| Crystal | Symmetry | Functional | Result |
|---|---|---|---|
| AlGeSe | R-3m | hybrid DFT (HSE06) | n-type Fermi surface complexity factor Nv*K* from HSE06 5.7; minimum eigenvalue of the electron effective mass tensor at the HSE06 level 0.47 m0; maximum eigenvalue of the electron effective mass tensor at the HSE06 level 0.84 m0; minimum vertical separation between the two lowest conduction bands near the CBM (HSE06) 0.21 eV; assured Fermi surface complexity factor for electrons from HSE06 2; assured electron density-of-states effective mass (HSE06) 0.65 m0 |
| LiSbF6 | R-3 | hybrid DFT (HSE06) | n-type Fermi surface complexity factor Nv*K* from HSE06 1; minimum eigenvalue of the electron effective mass tensor at the HSE06 level 0.98 m0; maximum eigenvalue of the electron effective mass tensor at the HSE06 level 1.07 m0; assured Fermi surface complexity factor for electrons from HSE06 1; assured electron density-of-states effective mass (HSE06) 1.01 m0 |
| tolovkite (IrSbS) | #198 | hybrid DFT (HSE06) | n-type Fermi surface complexity factor Nv*K* from HSE06 4.6; minimum eigenvalue of the electron effective mass tensor at the HSE06 level 1.41 m0; maximum eigenvalue of the electron effective mass tensor at the HSE06 level 1.41 m0; minimum vertical separation between the two lowest conduction bands near the CBM (HSE06) 0.04 eV; assured Fermi surface complexity factor for electrons from HSE06 0.2; assured electron density-of-states effective mass (HSE06) 2.23 m0 |